InSbTe3 (No. 160) | r²SCAN+rVV10 shifted to the HSE06 gap | static index of refraction (electronic only): 4.97 | ε∞: 24.7 | n at 589 nm: 4.47 | long-wavelength Δn: 0.145 | birefringence value (Δn) at λ = 589 nm: 0.293 | direct-transition absorption onset at α = 1 × 10⁴ cm⁻¹: 0.98 eV
Ge2OF4 (No. 9) | r²SCAN+rVV10 shifted to the HSE06 gap | static index of refraction (electronic only): 1.57 | ε∞: 2.46 | n at 589 nm: 1.59 | long-wavelength Δn: 0.036 | birefringence value (Δn) at λ = 589 nm: 0.040 | reciprocal dispersive power: 34